r²SCAN+U gives Na4Co7(PO4)6 (Cm) a total magnetic moment per atom of 0.00 μB/atom.
r²SCAN+rVV10 predicts that SrLa$_2$Y$_5$NiBi$_6$S$_2$ (R3m, no. 160) has a total magnetic moment per atom of 0.00 μB/atom.